{"compound": "manganese platinum germanide (MnPt9Ge2)", "space_group": "P4/mmm", "method": "DFT-r2SCAN", "g(EF) [per eV per atom]": 0.57}
{"compound": "CoNi6Rh2 intermetallic", "space_group": "C2/m", "method": "DFT-r2SCAN", "g(EF) [per eV per atom]": 1.06}